Calculated properties

Formula & Symmetry & Functional & Result \\
\hline
Pb₂SeTe & P1̄, no. 2 & PET-OMat-S (machine-learned potential) & cell volume (8 atoms) 261.0 Å³ \\
Cu₆Ni₆AgCo₂ & Fmm2, no. 42 & EAM (force field) & cell volume (Z = 4) 708.6 Å³ \\
Hg₂Cd₃S₃Te₂ & I4̄m2, no. 119 & HSE06 & cell volume (20 atoms) 586.6 Å³ \\
Si₃P₄ & P6₃/m, no. 176 & RPBE & cell volume 309.2 Å³; number of formula units Z 2 \\